Computed values

Task: estimate the r²SCAN+rVV10 result for triclinic BiTi2O6 (P-1, no. 2).
Answer: magnetic moment per formula unit 0.00 μB

Task: estimate the r²SCAN result for trigonal Ca2AgZn3As4 (P-3m1, no. 164).
Answer: magnetic moment per formula unit 0.00 μB

Task: estimate the GGA-PBE result for tetragonal RhIr2 (I4/mmm, no. 139).
Answer: magnetic moment per formula unit 0.00 μB

Task: estimate the r²SCAN+rVV10 result for BaAl3Br12 (R3c).
Answer: magnetic moment per formula unit 1.00 μB